NaCl-type baria / GGA-PBEsol / bulk modulus B_0 78 GPa; vs observed: bulk modulus 69 GPa (NaCl type)
NbTcTe (space group F-43m), element: Te / PBEsol, harmonic / lowest non-acoustic phonon frequency at Γ using the PBEsol functional (negative values denote imaginary modes) 177 1/cm / highest Γ-point phonon frequency without LO-TO splitting (PBEsol) 228 1/cm / minimum phonon wavenumber over wave vectors that double the unit cell (DFT-PBEsol, negative when imaginary) 103 1/cm / PBEsol minimum phonon frequency ω_min (negative if imaginary, otherwise set to 0) 0 1/cm / maximum phonon frequency (PBEsol) 269 1/cm / PBEsol mean phonon frequency ⟨ω⟩ 180 1/cm
chalcopyrite silver indium ditelluride / PET-OMAD-S (machine-learned potential) / Hill shear modulus 16.06 GPa / Young's modulus (Voigt–Reuss–Hill average) 42.51 GPa / C11 53.22 GPa / C12 33.62 GPa / C13 33.42 GPa / C33 53.67 GPa
CsCl-type RuSi (space group Pm-3m) / anisotropic Eliashberg theory in PBEsol / superconducting critical temperature T_c (anisotropic Migdal–Eliashberg) 0.0 K